{"compound": "SnSrCs2Cl6", "space_group": "Fm-3m", "method": "PET-MAD-S 1.6 (machine-learned potential)", "lowest zone-centre optic mode frequency (negative when imaginary) [cm^-1]": -69.55}